| crystal | space group | functional | remark | result |
|---|---|---|---|---|
| NiZnGe | Imma | HSE06 | - | cell volume V (12 atoms) 178.7 Å³; volume per atom 14.89 Å³ |
| WS₃ | #191 | PBE | - | unit cell volume 333.8 Å³; number of atoms in the cell 12 |
| Tl₂OsSbO₆ | #44 | r²SCAN | - | volume of the conventional unit cell (40 atoms) 579.2 Å³ |
| FeCu₂Al₄ | #69 | PBEsol | - | unit cell volume (Z = 4) 383.2 Å³ |
| ordered In₀.₅Al₀.₂₅Ga₀.₂₅Se | #8 | r²SCAN | - | conventional cell volume 440.9 Å³; number of atoms in the cell 16 |
| ordered W₀.₅Mo₀.₅Si₂C₃ | #156 | MACE-MPA-0 (machine-learned potential) | - | unit-cell volume (12 atoms) 134.8 Å³ |
| VCo₃ | #194 | MACE-MPA-0 (a learned potential that was trained on PBE), at its own relaxed structure and not DFT's | - | unit cell volume (Z = 6) 263.0 Å³ |
| ZnSnS₃ | #148 | HSE06 | - | cell volume (hexagonal axes, Z = 6) 694.3 Å³; volume per atom 23.14 Å³ |
| LaCoZn6 | P4/mmm | PBEsol | not the ground state | unit cell volume 136.6 Å³; number of formula units Z 1; volume per atom 17.07 Å³ |
| MnScN₂ | #156 | r²SCAN | - | unit-cell volume 46.28 Å³; number of formula units Z 1; volume per atom 11.57 Å³ |
| InAl₂As₃ | #156 | r²SCAN | - | unit cell volume (Z = 1) 147.9 Å³ |
| NaHoO₂ | #166 | PBEsol | - | cell volume V (hexagonal axes) 162.8 Å³; number of atoms in the cell 12; volume per atom 13.57 Å³ |
| TaVGeC | #186 | r²SCAN | - | unit cell volume 103.9 Å³; number of formula units Z 2; volume per atom 12.99 Å³ |
| ordered LaTa₀.₅Nb₀.₅O₄ | #5 | PBEsol | - | volume of the conventional unit cell 324.7 Å³; number of atoms in the cell 24; volume per atom 13.53 Å³ |
| LuCuO₃ | #62 | r²SCAN+U | - | cell volume 209.2 Å³; number of atoms in the cell 20 |
| TmAgTe₂ | #186 | r²SCAN+rVV10 | - | unit cell volume 246.2 Å³; number of formula units Z 2 |
| HfZr₂NiPt₂Al₃ | #38 | r²SCAN | - | cell volume (18 atoms) 306.2 Å³ |
| ZrAs₂Se₅ | #12 | r²SCAN+rVV10 | - | unit cell volume 402.4 Å³; number of atoms in the cell 16 |
| MgCoGe₂O₆ | #15 | PBE+U | - | unit-cell volume (40 atoms) 454.0 Å³ |
| IrZnGe | #62 | r²SCAN | - | conventional cell volume (Z = 4) 176.9 Å³ |
| ZnBe₃O₄ | #121 | r²SCAN | - | unit-cell volume 126.7 Å³; number of atoms in the cell 16 |
| MnRuAl2 | P4/mmm | r²SCAN | - | volume of the conventional unit cell (4 atoms) 54.68 Å³ |
| Sc6P3Sb2Bi | C2/m | r²SCAN | - | unit-cell volume (Z = 2) 532.2 Å³ |
| In8P5Sb3 | Pm | PET-MAD-S 1.6 (machine-learned potential) | - | cell volume 463.2 Å³; number of formula units Z 1 |
| Ga2STe2 | Cm | HSE06 | - | unit cell volume 294.1 Å³; number of atoms in the cell 10; volume per atom 29.41 Å³ |
| AuNi₂In | #119 | PBEsol | - | unit cell volume (8 atoms) 113.8 Å³; volume per atom 14.23 Å³ |
| GeSiC2 | P-6m2 | PBEsol+D3 | - | unit cell volume 57.96 Å³; number of formula units Z 1 |
| LiMgSb | #131 | r²SCAN+rVV10 | - | volume of the unit cell 288.7 Å³; number of formula units Z 4; volume per atom 24.06 Å³ |
| AgAl₃ | #12 | EAM (force field) | - | unit-cell volume 133.3 Å³; number of atoms in the cell 8; volume per atom 16.66 Å³ |
| BiSeBr | Pnma | r²SCAN+D4 | - | conventional cell volume (12 atoms) 364.1 Å³ |
| Li₃ScBr₆ | #5 | r²SCAN+rVV10 | - | cell volume V (20 atoms) 484.8 Å³ |
| Hf5N5O2 | C2/m | rSCAN | - | unit cell volume (24 atoms) 274.8 Å³ |